1. orthorhombic K3LuAs2 [Ibam, No. 72]: HSE06 calculated bandgap energy 1.5 eV
2. BaPu2O6 [P-31m]: HSE06 calculated bandgap energy 2.4 eV
3. trigonal AlGeSb [P-3m1, No. 164]: rev-vdW-DF2 calculated bandgap energy 0.0 eV
4. monoclinic In6Al3GaP10 [Pm, No. 6], -4.5% biaxial strain in the (100) plane, other dimensions held: HSE06 calculated bandgap energy 1.6 eV